When CaPSbSrZn (space group Cmc21) (T = 600 K) is calculated with r2SCAN+rVV10, the median free path (heat carriers) is 11 nm, the median speed (heat carriers) is 2.3 km/s and the median lifetime (heat carriers) is 4.9 ps. We ran r2SCAN+rVV10 on Ge8Se7S (space group P-1) (at 300 K) and found that its median free path (heat carriers) is 35 nm, its median speed (heat carriers) is 1.7 km/s and its median lifetime (heat carriers) is 19 ps. We ran DFT-r2SCAN on GaNiSe8V3 (space group R3m) (T = 600 K) and found that its median free path (heat carriers) is 24 nm, its median speed (heat carriers) is 2.3 km/s and its median lifetime (heat carriers) is 8.9 ps. We ran DFT-r2SCAN on P4RuSi4 (space group P1) (T = 600 K) and found that its median free path (heat carriers) is 88 nm, its median speed (heat carriers) is 4.4 km/s and its median lifetime (heat carriers) is 19 ps. When BiCa3N (space group P63/mmc) (T = 300 K) is calculated with r2SCAN+rVV10, the median free path (heat carriers) is 21 nm, the median speed (heat carriers) is 2.9 km/s and the median lifetime (heat carriers) is 5.2 ps. We ran DFT-r2SCAN on TiMnIrSn (space group F-43m) (at 300 K) and found that its median free path (heat carriers) is 25 nm, its median speed (heat carriers) is 2.4 km/s and its median lifetime (heat carriers) is 9.0 ps. When Se2Zr (space group R-3m) (T = 600 K) is calculated with r2SCAN+rVV10, the median free path (heat carriers) is 33 nm, the median speed (heat carriers) is 2.8 km/s and the median lifetime (heat carriers) is 9.5 ps. When Li3O4Ta (space group P2/c) (T = 300 K) is calculated with DFT-r2SCAN, the median free path (heat carriers) is 27 nm, the median speed (heat carriers) is 3.4 km/s and the median lifetime (heat carriers) is 6.9 ps. When ordered Ba3As0.5P1.5 (space group R3) (T = 300 K) is calculated with r2SCAN+rVV10, the median free path (heat carriers) is 24 nm, the median speed (heat carriers) is 1.4 km/s and the median lifetime (heat carriers) is 16 ps. We ran DFT-r2SCAN on TaAs (space group I41md) (at 300 K) and found that its median free path (heat carriers) is 140 nm, its median speed (heat carriers) is 2.7 km/s and its median lifetime (heat carriers) is 51 ps. When LaIn(AsO4)2 (space group I-4) (at 300 K) is calculated with DFT-r2SCAN, the median free path (heat carriers) is 5.3 nm, the median speed (heat carriers) is 2.4 km/s and the median lifetime (heat carriers) is 2.2 ps. We ran r2SCAN+rVV10 on AgInMn2Te4 (space group I-42m) (T = 300 K) and found that its median free path (heat carriers) is 80 nm, its median speed (heat carriers) is 1.5 km/s and its median lifetime (heat carriers) is 50 ps. When VCl3 (space group P-1) (at 600 K) is calculated with r2SCAN+U+rVV10, the median free path (heat carriers) is 11 nm, the median speed (heat carriers) is 2.5 km/s and the median lifetime (heat carriers) is 3.7 ps. When As2BaNi2O8 (space group R-3) (T = 600 K) is calculated with r2SCAN+U, the median free path (heat carriers) is 7.4 nm, the median speed (heat carriers) is 2.6 km/s and the median lifetime (heat carriers) is 3.1 ps. We ran r2SCAN+U on K2Zn4Mn2Si4O15 (space group Imm2) (at 300 K) and found that its median free path (heat carriers) is 15 nm, its median speed (heat carriers) is 2.7 km/s and its median lifetime (heat carriers) is 4.8 ps. When AgO8P2Ru (space group C2/m) (T = 300 K) is calculated with DFT-r2SCAN, the median free path (heat carriers) is 5.8 nm, the median speed (heat carriers) is 2.6 km/s and the median lifetime (heat carriers) is 2.1 ps. We ran DFT-r2SCAN on Mn4RhS8 (space group C2/m) (T = 600 K) and found that its median free path (heat carriers) is 17 nm, its median speed (heat carriers) is 2.8 km/s and its median lifetime (heat carriers) is 5.9 ps. When ordered Sn0.75Ge0.25S (space group Pm) (T = 300 K) is calculated with r2SCAN+rVV10, the median free path (heat carriers) is 15 nm, the median speed (heat carriers) is 1.6 km/s and the median lifetime (heat carriers) is 8.5 ps. When ordered Hf0.75Ti0.25O2 (space group P-1) (T = 600 K) is calculated with DFT-r2SCAN, the median free path (heat carriers) is 8.4 nm, the median speed (heat carriers) is 2.9 km/s and the median lifetime (heat carriers) is 2.7 ps. We ran DFT-r2SCAN on diamond-cubic Ge (T = 600 K) and found that its median free path (heat carriers) is 120 nm, its median speed (heat carriers) is 2.8 km/s and its median lifetime (heat carriers) is 41 ps. We ran DFT-r2SCAN on LaBO3 (space group Pnma) (at 600 K) and found that its median free path (heat carriers) is 7.1 nm, its median speed (heat carriers) is 2.8 km/s and its median lifetime (heat carriers) is 2.4 ps. We ran r2SCAN+rVV10 on ordered Hg0.5Zn0.5Se (space group Cm) (T = 300 K) and found that its median free path (heat carriers) is 8.2 nm, its median speed (heat carriers) is 1.6 km/s and its median lifetime (heat carriers) is 4.1 ps. When CNTi2 (space group P4/mmm) (T = 600 K) is calculated with DFT-r2SCAN, the median free path (heat carriers) is 28 nm, the median speed (heat carriers) is 5.1 km/s and the median lifetime (heat carriers) is 5.3 ps. We ran DFT-r2SCAN on monoclinic HfO2 (space group P21/c) (at 300 K) and found that its median free path (heat carriers) is 38 nm, its median speed (heat carriers) is 2.9 km/s and its median lifetime (heat carriers) is 13 ps.